the study of a defect (r2SCAN+rVV10, along one configuration coordinate) gives a Co dopant on a Cu site (Co_Cu) in ordered CuIn0.5Al0.5Te2 (No. 82) a defect emission linewidth (FWHM) at room temperature of 0.33 eV and a defect electron-phonon coupling strength (Huang-Rhys S) of 38.7.

the study of a defect (r2SCAN, along one configuration coordinate) predicts that a Hf dopant on a vanadium site (Hf_V) in Ca7V3N9 (No. 11) has a defect emission linewidth (FWHM) at room temperature of 0.39 eV and a defect electron-phonon coupling strength (Huang-Rhys S) of 5.3.